Computed values

Compound & Space group & Functional & Remark & Result \\
\hline
Ni$_{2}$Ir intermetallic & No. 63 & r2SCAN & - & total magnetic moment 2.02 μB/formula unit \\
thallium manganese neptunium telluride (Tl$_{2}$MnNpTe$_{4}$) & No. 10 & r2SCAN+rVV10 & - & total spin moment per formula unit 8.01 μB \\
Ba2CuTeO6 & C2/m & B3LYP & it relaxed far from the starting structure; in its own antiferromagnetic order & magnetic moment per formula unit 0.00 μB \\
Zr$_{2}$OsCo$_{3}$ intermetallic & No. 166 & PBE & - & total magnetization 1.07 μB per formula unit \\
lithium gallium selenide (Li$_{5}$GaSe$_{4}$) & No. 111 & HSEsol & - & net magnetic moment 0.00 μB/formula unit \\
gadolinium iron silicide (GdFe$_{2}$Si$_{2}$) & No. 139 & r2SCAN & - & magnetic moment 12.09 μB/formula unit \\
Pd2P3S & P-1 & r2SCAN & - & net magnetic moment 0.00 μB per formula unit \\
thorium osmium silicide (Th$_{2}$OsSi$_{3}$) & No. 191 & r2SCAN & - & total spin moment 0.00 μB/formula unit \\
TlBa$_{2}$IrTa$_{2}$O$_{9}$ & No. 164 & r2SCAN & - & net magnetic moment 0.00 μB/formula unit \\
CsCl-type AgGd & - & PBEsol & other calculations of this phase find no net moment & magnetic moment 7.18 μB per formula unit \\
calcium iron oxide (CaFe$_{3}$O$_{5}$) & No. 63 & r2SCAN+U & - & total magnetization 0.00 μB per formula unit \\
magnesium chromium molybdenum oxide (MgCrMoO$_{4}$) & No. 115 & r2SCAN+U & the magnetic order is undecided & net magnetic moment 0.00 μB/formula unit \\